formula & space group & functional & remark & result \\
\hline
half-Heusler AuSnY & - & DFT (r2SCAN) & may be too low, without LO-TO splitting & high-frequency edge of the phonon DOS 186 1/cm \\
L21 GaNi₂V & - & DFT (r2SCAN) & - & high-frequency edge of the phonon DOS 273 1/cm; arithmetic mean of the phonon frequencies 168 1/cm; first-moment Debye temperature 322 K; maximum phonon gap 0 1/cm; ZPE 31.2 meV atom⁻¹; specific heat c_v at 298 K 0.394 kJ/(kg K) \\
Bi₂CaO₆Ti & No. 146 & DFT (r2SCAN) & - & high-frequency edge of the phonon DOS 679 1/cm; highest zone-centre LO frequency 679 1/cm; arithmetic mean of the phonon frequencies 297 1/cm; first-moment Debye temperature 570 K; maximum phonon gap 22 1/cm; ZPE 55.2 meV atom⁻¹ \\
Cu₃Sb₄Tb₃ & No. 220 & DFT (r2SCAN) & - & high-frequency edge of the phonon DOS 205 1/cm; arithmetic mean of the phonon frequencies 125 1/cm; first-moment Debye temperature 239 K; maximum phonon gap 8 1/cm; ZPE 23.2 meV atom⁻¹; specific heat c_v at 298 K 0.209 kJ/(kg K) \\
Cl₃FeK & No. 62 & r²SCAN+U & - & high-frequency edge of the phonon DOS 311 1/cm; highest zone-centre LO frequency 310 1/cm; arithmetic mean of the phonon frequencies 149 1/cm; first-moment Debye temperature 286 K; maximum phonon gap 20 1/cm; ZPE 27.7 meV atom⁻¹ \\
Sc3TlB & Pm-3m & DFT (r2SCAN) & - & high-frequency edge of the phonon DOS 525 1/cm; arithmetic mean of the phonon frequencies 214 1/cm; first-moment Debye temperature 410 K; maximum phonon gap 104 1/cm; ZPE 39.8 meV atom⁻¹; specific heat c_v at 298 K 0.317 kJ/(kg K) \\
C3H4LiN7O & P-1 & r²SCAN+rVV10 & - & high-frequency edge of the phonon DOS 3253 1/cm; highest zone-centre LO frequency 3253 1/cm; arithmetic mean of the phonon frequencies 961 1/cm; first-moment Debye temperature 1844 K; maximum phonon gap 1382 1/cm; ZPE 178.7 meV atom⁻¹ \\
Zn2MnSe3 & Cc & DFT (r2SCAN) & - & high-frequency edge of the phonon DOS 248 1/cm; highest zone-centre LO frequency 248 1/cm; arithmetic mean of the phonon frequencies 152 1/cm; first-moment Debye temperature 292 K; maximum phonon gap 0 1/cm; ZPE 28.3 meV atom⁻¹ \\